Q: What does r²SCAN give for V₂WMn [F-43m]?
A: The absorptive part of the interband relative permittivity at 3 eV is 22 and the absorptive part of the interband relative permittivity at 5 eV is 17.

Task: estimate the r2SCAN+rVV10 result for In₃Te [Imm2].
Answer: absorptive part of the interband relative permittivity at 0.5 eV 16, absorptive part of the interband relative permittivity at 0.75 eV 28, absorptive part of the interband relative permittivity at 1 eV 31, absorptive part of the interband relative permittivity at 1.25 eV 26, absorptive part of the interband relative permittivity at 1.5 eV 32 and absorptive part of the interband relative permittivity at 2 eV 44